Computed values

We ran r²SCAN with HSE06 band edges on Ho on Ca's site in Ca2GeSiN4 (I-4) (site 2a at 0 0 0, in equilibrium with the phases into which the crystal would decompose) (remark: further charges may be stable) and found that its midgap formation energy is 1.07 eV. We ran r²SCAN with HSE06 band edges on As_Si in tetragonal CdBeSi2P4 (I-4) (Wyckoff position 2d (0, 0.5, 0.75), growth conditions most favorable for the defect) and found that its midgap formation energy is 1.02 eV. We ran r²SCAN+rVV10 with HSE06 band edges on V_In in cubic GaIn7P8 (F-43m) (under growth conditions most conducive to the defect, on the 4a site at (0, 0, 0)) (remark: further charges may be stable) and found that its midgap formation energy is 2.08 eV. We ran r²SCAN with HSE06 band edges on H_i in chalcopyrite zinc germanium diphosphide (optimal growth conditions for forming the defect) and found that its midgap formation energy is 1.84 eV. We ran r²SCAN+rVV10 with HSE06 band edges on Zn_Sn in kesterite SnZnAg2Te4 (optimal growth conditions for forming the defect) (remark: further charges may be stable) and found that its midgap formation energy is 0.76 eV. When O_i in zinkosite (zinc(II) sulfate) (optimal growth conditions for forming the defect) is calculated with r²SCAN with HSE06 band edges (remark: By its imaginary polar vibration the perfect crystal would distort at 0 K, and these numbers are for the undistorted form), the midgap formation energy is 3.35 eV. When La on Bi's site in BiI3 (P-31m) (in equilibrium with the phases into which the crystal would decompose) is calculated with r²SCAN+rVV10 with HSE06 band edges (remark: further charges may be stable), the midgap formation energy is 0.32 eV. When Si_Sc in monoclinic Sc2BaSi3O10 (P21/m) (optimal growth conditions for forming the defect) is calculated with r²SCAN with HSE06 band edges (remark: further charges may be stable), the midgap formation energy is 1.90 eV. We ran r²SCAN with HSE06 band edges on Al on Mg's site in Mg2CdZnS4 (I-42m) (in the growth that favours it most) and found that its midgap formation energy is -0.53 eV. We ran r²SCAN with HSE06 band edges on Zn-site vanadium in rhombohedral InZnPS (R3m) (optimal growth conditions for forming the defect) and found that its midgap formation energy is 1.10 eV. When In_Au in monoclinic InAuS (P21/c) (optimal growth conditions for forming the defect) is calculated with r²SCAN with HSE06 band edges, the midgap formation energy is 1.08 eV. When V_N in monoclinic La5O2NS4 (C2/m) (optimal growth conditions for forming the defect) is calculated with r²SCAN with HSE06 band edges (remark: further charges may be stable), the midgap formation energy is -0.16 eV.